Simulation summary

Calculations on CuTlLiF6 (C2/c) with r²SCAN+U yield a main component Vzz of the EFG tensor at Cu of 29.0 ×10²¹ V/m², an electric field gradient asymmetry η at the copper nucleus of 0.04, an abs(CQ) for Cu of 154 MHz and a position of the highest-frequency peak in the copper NQR spectrum of 77.2 MHz. Calculations on YScZn17 (R3m) with DFT (r2SCAN) yield a main component Vzz of the EFG tensor at Y of 0.29 ×10²¹ V/m², an electric field gradient asymmetry η at the yttrium nucleus of 0.00, a main component Vzz of the EFG tensor at Sc of -0.19 ×10²¹ V/m², an electric field gradient asymmetry η at the scandium nucleus of 0.00, an abs(CQ) for Sc of 1.02 MHz and a position of the highest-frequency peak in the scandium NQR spectrum of 0.219 MHz. Calculations on Sn4PtCa (P2_1/m) with DFT (r2SCAN) yield a main component Vzz of the EFG tensor at Ca of 1.35 ×10²¹ V/m², an electric field gradient asymmetry η at the calcium nucleus of 0.24, an abs(CQ) for Ca of 1.33 MHz and a position of the highest-frequency peak in the calcium NQR spectrum of 0.284 MHz. Calculations on 2H-VTe2 with r²SCAN+rVV10 yield a main component Vzz of the EFG tensor at V of -5.82 ×10²¹ V/m², an electric field gradient asymmetry η at the vanadium nucleus of 0.00, an abs(CQ) for V of 7.32 MHz, a position of the highest-frequency peak in the vanadium NQR spectrum of 1.57 MHz, a main component Vzz of the EFG tensor at Te of -8.58 ×10²¹ V/m² and an electric field gradient asymmetry η at the tellurium nucleus of 0.00. With DFT (r2SCAN), we obtain for Ni2Er5Te2 (Cmcm) a main component Vzz of the EFG tensor at Te of 4.48 ×10²¹ V/m² and an electric field gradient asymmetry η at the tellurium nucleus of 0.24. Calculations on Ru2PdGa3 (P4/mmm) with DFT (r2SCAN) yield a main component Vzz of the EFG tensor at Ru of 1.75 ×10²¹ V/m², an electric field gradient asymmetry η at the ruthenium nucleus of 0.00, an abs(CQ) for Ru of 19.5 MHz, a position of the highest-frequency peak in the ruthenium NQR spectrum of 5.85 MHz, a main component Vzz of the EFG tensor at Pd of -5.63 ×10²¹ V/m² and an electric field gradient asymmetry η at the palladium nucleus of 0.00. Calculations on TlCs2SbBr6 (P2_1/c) with r²SCAN+rVV10 yield a main component Vzz of the EFG tensor at Cs of -2.45 ×10²¹ V/m², an electric field gradient asymmetry η at the cesium nucleus of 0.92, an abs(CQ) for Cs of 0.203 MHz, a position of the highest-frequency peak in the cesium NQR spectrum of 0.040 MHz, a main component Vzz of the EFG tensor at Tl of 2.93 ×10²¹ V/m² and an electric field gradient asymmetry η at the thallium nucleus of 0.55. Calculations on Pt3Rh2Cr (Fddd) with DFT (r2SCAN) yield a main component Vzz of the EFG tensor at Rh of 1.96 ×10²¹ V/m² and an electric field gradient asymmetry η at the rhodium nucleus of 0.36. Calculations on Rb2BiInTe4 (I-42m) with r²SCAN+rVV10 yield a main component Vzz of the EFG tensor at Rb of 3.42 ×10²¹ V/m², an electric field gradient asymmetry η at the rubidium nucleus of 0.48, an abs(CQ) for Rb of 11.1 MHz, a position of the highest-frequency peak in the rubidium NQR spectrum of 5.74 MHz, a main component Vzz of the EFG tensor at Bi of 0.46 ×10²¹ V/m² and an electric field gradient asymmetry η at the bismuth nucleus of 0.00. With DFT (r2SCAN), we obtain for TiFeAs (Pnma) a main component Vzz of the EFG tensor at Ti of -1.42 ×10²¹ V/m², an electric field gradient asymmetry η at the titanium nucleus of 0.33, an abs(CQ) for Ti of 8.50 MHz, a position of the highest-frequency peak in the titanium NQR spectrum of 1.80 MHz, a main component Vzz of the EFG tensor at Fe of -2.18 ×10²¹ V/m² and an electric field gradient asymmetry η at the iron nucleus of 0.52. With DFT (r2SCAN), we obtain for Zn5SrBa (Pnma) a main component Vzz of the EFG tensor at Ba of 6.74 ×10²¹ V/m², an electric field gradient asymmetry η at the barium nucleus of 0.85, an abs(CQ) for Ba of 38.4 MHz, a position of the highest-frequency peak in the barium NQR spectrum of 21.4 MHz, a main component Vzz of the EFG tensor at Sr of -2.15 ×10²¹ V/m² and an electric field gradient asymmetry η at the strontium nucleus of 0.60. Calculations on TcPbLi2Cl8 (P-1) with r²SCAN+rVV10 yield a main component Vzz of the EFG tensor at Li of 0.085 ×10²¹ V/m², an electric field gradient asymmetry η at the lithium nucleus of 0.77, an abs(CQ) for Li of 0.082 MHz, a position of the highest-frequency peak in the lithium NQR spectrum of 0.045 MHz, a main component Vzz of the EFG tensor at Pb of 24.4 ×10²¹ V/m² and an electric field gradient asymmetry η at the lead nucleus of 0.71. With r²SCAN+rVV10, we obtain for Cs2CuNbTe4 (Fddd) a main component Vzz of the EFG tensor at Cs of -2.92 ×10²¹ V/m², an electric field gradient asymmetry η at the cesium nucleus of 0.42, an abs(CQ) for Cs of 0.242 MHz, a position of the highest-frequency peak in the cesium NQR spectrum of 0.051 MHz, a main component Vzz of the EFG tensor at Cu of -1.20 ×10²¹ V/m² and an electric field gradient asymmetry η at the copper nucleus of 0.21. Calculations on Ba2SeS (R-3m) with r²SCAN+rVV10 yield a main component Vzz of the EFG tensor at Ba of 0.10 ×10²¹ V/m², an electric field gradient asymmetry η at the barium nucleus of 0.00, an abs(CQ) for Ba of 0.570 MHz, a position of the highest-frequency peak in the barium NQR spectrum of 0.285 MHz, a main component Vzz of the EFG tensor at Se of 0.73 ×10²¹ V/m² and an electric field gradient asymmetry η at the selenium nucleus of 0.00. Calculations on Y2S (P4/nmm) with r²SCAN+rVV10 yield a main component Vzz of the EFG tensor at S of -1.24 ×10²¹ V/m², an electric field gradient asymmetry η at the sulfur nucleus of 0.00, an abs(CQ) for S of 2.08 MHz and a position of the highest-frequency peak in the sulfur NQR spectrum of 1.04 MHz. Calculations on L12 Ga3Ho with DFT (r2SCAN) yield a main component Vzz of the EFG tensor at Ho of 0.00 ×10²¹ V/m², a main component Vzz of the EFG tensor at Ga of 7.43 ×10²¹ V/m², an electric field gradient asymmetry η at the gallium nucleus of 0.00, an abs(CQ) for Ga of 30.7 MHz and a position of the highest-frequency peak in the gallium NQR spectrum of 15.4 MHz.